3R-molybdenum disulfide, sheet, 2 ML
functional: PBE+D3(BJ)
cleaving energy: 0.55 J m⁻²

RbBiSbF7 [P21]
functional: r2SCAN
density: 5.02 g/cc
signed distance to the hull of all other phases (positive above): 38 meV/atom
cohesive energy (E_coh): 3.83 eV per atom

fcc calcium
functional: r2SCAN
room-temperature resistivity: 5.9 μΩ-cm
expt.: resistivity = 3.6 μΩ cm (fcc, 295 K)

Li4Zn2(CN2)2C [I-4m2]
functional: r2SCAN
volume: 11.8 Å³ per atom

c-boron arsenide, at 10 gigapascals
functional: PBE
effective mass of electrons: 0.29 m_0

K3Y2V3O12 [Ia-3d]
functional: r2SCAN
density: 3.56 g/cc
signed distance to the hull of all other phases (positive above): 15 meV/atom
cohesive energy (E_coh): 5.86 eV per atom

LiNO2 [Imm2]
functional: r2SCAN
ΔEf: -0.94 eV per atom
expt.: LiNO2 (phase not stated): formation enthalpy = -372.4 kJ/mol (298 K)

ZrSnTe4 [P2/m], sheet, 2 ML
functional: PBE+D3(BJ)
cleaving energy: 0.48 J m⁻²